| Crystal | Space group | Case | Method | Remark | Result |
|---|---|---|---|---|---|
| Ca5Ge3O11 | P-1 | - | r2SCAN | - | hull distance 10 meV atom⁻¹; cohesive energy 5.53 eV atom⁻¹; volumetric mass density 3.80 g cm⁻³ |
| ZrWN<sub>2</sub> | #62 | - | r2SCAN, harmonic | - | frequency of the lowest-lying optic mode at the Brillouin-zone centre (r²SCAN, imaginary taken as negative) 97 cm⁻¹; maximum Γ-point phonon frequency ω<sub>max</sub> (r²SCAN, no non-analytic term correction) 676 cm⁻¹; lowest r2SCAN vibrational frequency among modes that double the unit cell (negative for an imaginary mode) 45 cm⁻¹; r2SCAN imaginary soft-mode frequency (most negative value, 0 if none) 0 cm⁻¹; max. phonon freq. (r2SCAN) 679 cm⁻¹; average phonon frequency (r2SCAN) 348 cm⁻¹ |
| hauerite (MnS<sub>2</sub>) | #205 | - | r2SCAN | - | electron effective mass m<sub>n</sub>* (density of states) 8.1 mₑ; effective density of states for electrons at T = 300 K 5.7e+20 cm^-3; energy separation to the next conduction band of the same spin 0.00 eV; m<sub>h</sub>* 0.98 mₑ; hole DOS mass m<sub>dh</sub> 1.1 mₑ; valence-band effective DOS at 300 K 2.9e+19 cm^-3 |
| Au8Ge2Bi | C2/m | - | r2SCAN | - | ε″ (interband, 0.5 eV) 115; ε″ (interband, 0.75 eV) 90; ε″ (interband, 1 eV) 61; ε″ (interband, 1.25 eV) 39; ε″ (interband, 1.5 eV) 32; ε″ (interband, 2 eV) 20 |
| LaPd6Zn | P4/mmm | - | r2SCAN | - | reflectivity (450 nm) 52 %; reflectivity (550 nm) 48 %; reflectivity (633 nm) 51 %; reflectivity (650 nm) 52 % |
| NaAg(NO<sub>2</sub>)<sub>2</sub> | #43 | - | r2SCAN | - | mean on-site interatomic force constant (IFC) for Na 44 N/m; mean on-site interatomic force constant (IFC) for Ag 67 N/m; mean on-site interatomic force constant (IFC) for N 612 N/m; mean on-site interatomic force constant (IFC) for O 347 N/m |
| junction between GaAs<sub>1−x</sub>Sb<sub>x</sub> (x = 0.25) and Al<sub>x</sub>Ga<sub>1−x</sub>As (x = 0.25) on AlAs<sub>0.875</sub>Sb<sub>0.125</sub>(001) | - | - | HSE06+SOC | - | ΔE<sub>c</sub> (Al<sub>0.25</sub>Ga<sub>0.75</sub>As relative to GaAs<sub>0.75</sub>Sb<sub>0.25</sub>) 0.153 eV; ΔE<sub>v</sub> (GaAs<sub>0.75</sub>Sb<sub>0.25</sub> relative to Al<sub>0.25</sub>Ga<sub>0.75</sub>As) 0.401 eV; calculated energy gap of GaAs<sub>0.75</sub>Sb<sub>0.25</sub> 0.887 eV; calculated energy gap of Al<sub>0.25</sub>Ga<sub>0.75</sub>As 1.44 eV |
| Mn<sub>8</sub>Ge | #69 | - | r2SCAN+rVV10 | the magnetic order is undecided | maximum local moment m<sub>max</sub> 3.64 Bohr magnetons; spontaneous magnetization 0.55 T; magnitude of the spin polarization at the Fermi level 7 % |
| NaFeGe<sub>2</sub>O<sub>6</sub> pyroxene | - | - | r2SCAN+U | - | bulk modulus divided by modulus of rigidity 1.77; v<sub>l</sub> 5.92 km s⁻¹; transverse sound velocity 3.36 km s⁻¹; Debye-averaged speed of sound 3.74 km s⁻¹; Θ<sub>D</sub> 489 K; κ<sub>min</sub> 1.4 W/mK |
| Zn4SSe2Te | R3m | - | PET-OMat-S (machine-learned potential) | without LO-TO splitting | top zone-centre optical mode 295 cm⁻¹ |
| beta-TeO<sub>2</sub> | #61 | - | r2SCAN+rVV10 | - | F<sub>vib</sub> including zero-point energy at 50 K 61 meV atom⁻¹; F<sub>vib</sub> including zero-point energy at 100 K 58 meV atom⁻¹; F<sub>vib</sub> including zero-point energy at 200 K 46 meV atom⁻¹; F<sub>vib</sub> including zero-point energy at 298 K 26 meV atom⁻¹; F<sub>vib</sub> including zero-point energy at 600 K -72 meV atom⁻¹; F<sub>vib</sub> including zero-point energy at 1000 K -258 meV atom⁻¹ |
| cubic perovskite BaNbO3 | Pm-3m | (110) surface, ending in half a plane of O over BaNbO | r2SCAN | - | direction-averaged surface stress (tensile positive) 0.5 N/m |
| CaPd<sub>2</sub>P<sub>2</sub> | #129 | - | r2SCAN | - | Pd 4d electron count per atom (filled states) 9.2; centre of gravity of the occupied Pd 4d states with respect to the Fermi energy -3.87 eV; P 3p electron count per atom (filled states) 3.8; centre of gravity of the occupied P 3p states with respect to the Fermi energy -3.96 eV |
| Sn<sub>2</sub>P<sub>2</sub>S<sub>6</sub> | #7 | holes in the valence band | r2SCAN+SOC | - | thermopower at 900 K for a doping level of 1e+18 cm⁻³ 751 μV/K; thermopower at 900 K for a doping level of 1e+19 cm⁻³ 553 μV/K; thermopower at 900 K for a doping level of 1e+20 cm⁻³ 355 μV/K; thermopower at 900 K for a doping level of 1e+21 cm⁻³ 156 μV/K |
| SmAlO<sub>3</sub> perovskite | - | - | r2SCAN | - | dimensionless Fröhlich coupling strength for electrons 2.44; stabilisation energy of the electron polaron 187 meV; effective mass of the electron polaron 1.4 mₑ; mean energy of the longitudinal polar phonons 74 meV |
| CsC<sub>4</sub>O<sub>3</sub>N<sub>2</sub>H<sub>4</sub>I | #2 | - | r2SCAN | - | second-order elastic constant C<sub>45</sub> 0.3 GPa; second-order elastic constant C<sub>46</sub> 1.1 GPa; second-order elastic constant C<sub>56</sub> 0.1 GPa |
| Fr2ZrTe3 | Cmcm | - | r2SCAN+rVV10 | - | hull distance 0.0 meV atom⁻¹; volumetric mass density 5.57 g cm⁻³; formation energy per atom including spin-orbit coupling -1.225 eV atom⁻¹ |
| orthorhombic Pb<sub>2</sub>OClF (010)/tetragonal Ba<sub>2</sub>OTe (001) junction | - | - | r2SCAN+rVV10 with HSE06 band edges | - | ΔE<sub>v</sub> (Pb<sub>2</sub>OClF relative to Ba<sub>2</sub>OTe) -2.57 eV; ΔE<sub>c</sub> (Pb<sub>2</sub>OClF relative to Ba<sub>2</sub>OTe) -1.65 eV |
| FePd | R-3m | - | PBEsol | without LO-TO splitting | top zone-centre optical mode 245 cm⁻¹ |
| Ca<sub>3</sub>Ni<sub>6</sub>Cu<sub>2</sub>Al | #12 | neutral Cu vacancy, 36-atom cell | r2SCAN | - | average outward breathing displacement of the defect's nearest neighbours -0.009 Å; maximum atomic displacement in the host lattice 0.193 Å |
| O-terminated diamond (111) covered by ScIr | - | - | r2SCAN | - | specific interfacial energy -6.57 J m-2 |
| Ni<sub>3</sub>Pd<sub>13</sub> | #38 | - | r2SCAN | - | spontaneous magnetization 0.37 T; spin polarization at the Fermi level -57 % |
| C18H20Ag2N8 | P-1 | - | r2SCAN+rVV10 | - | Ag 4d electron count per atom (filled states) 9.7; centroid of the occupied Ag 4d PDOS (E<sub>VBM</sub> = 0) -2.59 eV; C 2p electron count per atom (filled states) 2.7; centroid of the occupied C 2p PDOS (E<sub>VBM</sub> = 0) -4.63 eV; N 2p electron count per atom (filled states) 3.6; centroid of the occupied N 2p PDOS (E<sub>VBM</sub> = 0) -3.87 eV |
| YCo<sub>4</sub>Sn<sub>6</sub>(001) surface | #121 | 9.3 Å film | OFR2 | doubtful: it includes the strain energy of another functional's geometry | γ<sub>surf</sub> 1.12 J m-2 |
| HfNi<sub>3</sub>Pt<sub>4</sub> | #139 | - | r2SCAN | - | η<sub>Q</sub>(Hf) 0.00 |
| Mn<sub>5</sub>Ge<sub>3</sub>B | #193 | - | r2SCAN | - | intraband plasma frequency 2.98 eV; Fermi velocity v<sub>F</sub> (rms) 3.56 ×10⁵ m/s; product of electrical resistivity ρ and carrier mean free path λ 21.6 ×10⁻¹⁶ Ω m²; minimum plasma frequency 2.82 eV; highest plasma frequency ω<sub>p</sub> in any direction 3.05 eV; ρ × λ (best axis) 20.7 ×10⁻¹⁶ Ω m² |
| Pd<sub>3</sub>Ag<sub>2</sub>Al | #12 | neutral Ag vacancy (site 3 of 3), 36-atom cell, from the pure elements | PET-MAD-S 1.6 (machine-learned potential) | - | ΔE<sub>f</sub> 1.26 eV |
| IrAgCu<sub>3</sub> | #8 | - | HSE12s | - | mean density of states in a window of roughly ±0.2 eV centred on E<sub>F</sub> 0.393 states/eV per atom |
| SrGe<sub>2</sub>O<sub>5</sub> | #15 | - | r2SCAN | - | hull distance 11 meV atom⁻¹; cohesive energy 5.22 eV atom⁻¹; volumetric mass density 5.40 g cm⁻³ |
| Al<sub>4</sub>TiO<sub>8</sub> | #12 | - | r2SCAN | - | max. phonon frequency 928 cm⁻¹; ω<sub>LO</sub>,max at Γ 928 cm⁻¹; average phonon frequency 475 cm⁻¹; θ<sub>D</sub> (from mean phonon frequency) 911 K; width of the widest forbidden frequency range between phonon bands 0 cm⁻¹; zero-point energy 88.3 meV atom⁻¹ |
| Sc<sub>4</sub>GaAlN<sub>2</sub> | #187 | - | r2SCAN | - | C<sub>abs</sub>/V of a small sphere in water (400–700 nm) 22 μm²/μm³; C<sub>abs</sub>/V of a small sphere in water (700–1350 nm) 7.2 μm²/μm³ |
| Cs2K2NaReO6 | C2/m | - | HSE06 | - | calculated minimum direct band gap 3.44 eV; calculated band-gap energy (incl. SOC) 3.41 eV; calculated minimum direct band gap with spin-orbit coupling 3.41 eV |